Calculated properties

- NaAgIn4Pb (P4/nmm): r2SCAN+rVV10 net magnetic moment 0.00 μB/formula unit
- Zr₂Fe₃Co (#194): r²SCAN net magnetic moment 7.28 μB/formula unit
- TiBr₂I (#63): N12 (remark: doubtful: the cell's symmetry or starting geometry may have kept it from a lower structure) net magnetic moment 0.15 μB/formula unit
- CoFe (#166): PBEsol+SOC net magnetic moment 4.42 μB/formula unit
- La₅PtGa₃P (#44): r²SCAN (remark: the magnetic order is undecided) net magnetic moment 0.8 μB/formula unit
- Na₂UTcO₆ (#14): r²SCAN net magnetic moment 0.00 μB/formula unit
- MnB (I41/amd): optPBE-vdW net magnetic moment 1.68 μB/formula unit
- CoPd (#187): PBEsol net magnetic moment 2.27 μB/formula unit
- Sb2Te3 (R-3m): PBEsol net magnetic moment 0.00 μB/formula unit
- CrNb₆O₄ (#107): r²SCAN net magnetic moment 0.00 μB/formula unit
- BSe (#160): HSE06+D3 net magnetic moment 0.00 μB/formula unit
- TlPdI₂Br₆ (#1): r2SCAN+rVV10 net magnetic moment 0.00 μB/formula unit
- K₂Nb₃Br₉ (#12): r2SCAN+rVV10 net magnetic moment 0.00 μB/formula unit
- IrTeF7 (P2/c): r2SCAN+rVV10 net magnetic moment 0.00 μB/formula unit
- Sr₅PtC₂S₂ (#63): r²SCAN (remark: the magnetic order is undecided) net magnetic moment 1.8 μB/formula unit
- NiCu₅ (#164): r2SCAN+rVV10 net magnetic moment 0.37 μB/formula unit
- LaMnCoSi₂ (#129): r²SCAN net magnetic moment 0.00 μB/formula unit
- Nb6MoRu (R-3m): r2SCAN+rVV10 net magnetic moment 0.00 μB/formula unit
- Al₃Si₇C₈N₂ (#115): r²SCAN net magnetic moment 0.00 μB/formula unit
- NiPtGeSi (P21/m): r²SCAN net magnetic moment 0.00 μB/formula unit
- MgBe₃Se₄ (#121): r2SCANh net magnetic moment 0.00 μB/formula unit
- KCoO₂ (#129): r²SCAN (remark: not the ground state) net magnetic moment 4.0 μB/formula unit
- GdAl₃₄BN₃₆ (#156): r²SCAN (remark: the magnetic order is undecided) net magnetic moment 7.00 μB/formula unit
- V₂Mn₃Si (#166): r2SCAN+rVV10 (remark: doubtful; another spin order may be lower) net magnetic moment 3.37 μB/formula unit
- Sr₃Lu₄O₉ (#146): r²SCAN net magnetic moment 0.00 μB/formula unit
- Pt₃AgSn₆ (#139): r²SCAN net magnetic moment 0.00 μB/formula unit
- AgPdO₂ (#47): r²SCAN net magnetic moment 0.00 μB/formula unit
- CeSn₃ (#221): MS2 (remark: in its own antiferromagnetic order) net magnetic moment 0.00 μB/formula unit
- Sr₃Ti₂O₆ (#139): r²SCAN net magnetic moment 0.00 μB/formula unit
- AgTa₄S₈ (#186): r²SCAN (remark: the magnetic order is undecided) net magnetic moment 0.00 μB/formula unit
- KZrSe₂ (#166): r2SCAN+rVV10 net magnetic moment 0.00 μB/formula unit
- La₂CoNi₂ (#64): PBE net magnetic moment 0.00 μB/formula unit